Calculated properties

Formula  Space group  System  Functional  Remark  Resistivity at 300 K [μΩ cm]
LiSr4Tm3Se8  No. 166  -  r²SCAN  -  30
Ru7Rh2  P-31m  -  GGA-PBEsol  -  13
HoPtAs  No. 194  -  r²SCAN  -  45
K2Au3  No. 71  -  r²SCAN  -  16
HoPt  No. 63  -  GGA-PBEsol  -  13
Ca2YAg3  P4/mmm  -  r²SCAN  -  18
Y2PtP  No. 38  at the lattice parameters of Ca2PtP  GGA-PBEsol  -  67
MgAlB4  No. 191  1/1 superlattice  GGA-PBEsol  doubtful  4